Computed values

r2SCAN+SOC gives Ba5ZnCd5 (Amm2, orthorhombic) ((001) biaxial strain, ε = +2%) a calculated bandgap energy of 0.0 eV. r2SCAN+U gives NaSr2CeF8 (I-4m2) a ΔE_f of -4.1 eV/atom. DSH gives V_Pt[0] in Fr2PtTe2 (Immm, orthorhombic) (35-atom supercell) a calculated energy gap between occupied and unoccupied states of 1.333 eV, a total spin moment m_s of the cell of 2 Bohr magnetons and a largest local spin magnetic moment μ_spin of 0.322 Bohr magnetons. r2SCAN predicts that Zr4Ir2In5 (P2/m, monoclinic) has a product of resistivity and electron mean free path along the least favourable axis of 53.8 ×10⁻¹⁶ Ω m². HSE06 gives F-43m AgI(110) on P-4m2 InGaSb2(100) [zincblende (110)], fit 3 (remark: this method missed its lab check) a valence band lineup (AgI measured from InGaSb2) of -0.97 eV and a conduction band lineup (AgI measured from InGaSb2) of 1.19 eV. r2SCAN gives 3R-AgScO2 a net magnetic moment μ of 0.0 μB per atom. G0W0 with spin-orbit coupling predicts that SnNbO4 (Cm) has a calculated bandgap energy of 2.4 eV. r2SCAN+rVV10 predicts that GaOF (Pmmn) has an energy above the convex hull of 64 meV/atom, an atomization energy per atom of 4.69 eV/atom and a crystallographic density D_x of 5.46 g cm⁻³. r2SCAN+rVV10 predicts that Re(0001) on top of La-terminated X1 oxyorthosilicate-structured La2SiO5(010) (remark: this method failed a lab check: a work of adhesion's change between two substrates) has an ideal work of separation of 1.26 J/m2, a W_ad (capped at 2γ_metal) of 1.26 J/m2 and a contact angle of 127 degrees. HSE06+D3(BJ) predicts that C4H3BrN2 (P21/c, monoclinic) (P = 3 GPa) has a calculated bandgap energy of 4.3 eV. r2SCAN+U gives CoVO4 (C2/m, monoclinic) a single-crystal elastic constant C44 of 65.3 GPa, a single-crystal elastic constant C55 of 76.0 GPa, a single-crystal elastic constant C66 of 73.0 GPa, a single-crystal elastic constant C15 of -0.3 GPa, a single-crystal elastic constant C25 of -5.9 GPa and a single-crystal elastic constant C35 of 10.5 GPa. r2SCAN+rVV10 predicts that YbBi2 (Cmcm, orthorhombic) has a volume-normalised absorption cross-section of a small spherical particle in water over 400–700 nm of 17 μm²/μm³ and a volume-normalised absorption cross-section of a small spherical particle in water over 700–1350 nm of 4.0 μm²/μm³. MACE-MPA-0 (machine-learned potential) predicts that Ti4TaRu3Al2 (P4mm, tetragonal) has a lowest optical phonon frequency at Γ (imaginary shown as negative) of 57.44 cm-1. HSE06 predicts that TiRh2Al5 (Cm, monoclinic) (-0.8% strain applied along the [001] axis) has an electronic DOS in a window of about ±0.2 eV centered on the Fermi energy of 0.379 states/eV per atom. r2SCAN predicts that Ti3GeO (Cmcm, orthorhombic) has a maximum phonon energy of 64 meV. r2SCAN+rVV10 predicts that YSe3 (Cmcm, orthorhombic) has a bare intraband plasma frequency ħω_p of 6.69 eV, a lowest principal unscreened plasma frequency of 0.47 eV, a lowest bulk plasmon energy of 8.00 eV, a −ε_1/ε_2 at 633 nm of 3.5 and a solar absorptance of an opaque sample of 37 %. HSE06 gives cubic ruthenium diselenide(111) (terminated by 3 Se, with Se beneath, from the bulk band edges) a CBM depth below vacuum of 5.3 eV. r2SCAN predicts that CaLa2YFe (P4/mmm, tetragonal) has an iron 3d occupation number per atom of 7.0 and an occupied Fe 3d band center relative to the Fermi level of -1.69 eV. r2SCAN predicts that CaAu3InAl (C2/c, monoclinic) has a mean Ca Bader volume of 13.9 Å^3, a mean Au Bader volume of 29.0 Å^3, a mean In Bader volume of 21.7 Å^3 and a mean Al Bader volume of 7.5 Å^3. r2SCAN+DMFT at 600 K with a fixed double counting gives FeCoB2 (Pmc21, orthorhombic) a proportion of states on the magnetic ions at the poorer edge of the DMFT band gap, defined as 0 if the gap is absent or set by a broad band of 0.00 %. r2SCAN predicts that EuLu2F8 (C2/m, monoclinic) has an energy above the convex hull of 6 meV/atom, an atomization energy per atom of 5.94 eV/atom and a crystallographic density D_x of 7.75 g cm⁻³. LDA predicts that Rh3Ni2Pt2 (Cmcm, orthorhombic) has an electronic DOS in a window of about ±0.4 eV centered on the Fermi energy of 1.683 states/eV per atom and a largest local spin magnetic moment μ_spin of 0.000 Bohr magnetons. PBEsol predicts that Na3NpO4 (Fmmm, orthorhombic) has a ΔE_f of -2.3 eV/atom. r2SCAN shifted to the HSE06 gap gives CaCuSbSe3 (P21/m, monoclinic) a calculated blueshift of the absorption onset from the bandgap of 0.44 eV, a direct absorption onset at α = 10 μm⁻¹ of 2.41 eV, a direct contribution to the absorption coefficient at 589 nm of 5.0 per μm and a theoretical maximum power conversion efficiency of a 0.5 μm thick solar cell from direct absorption of 19.3 %.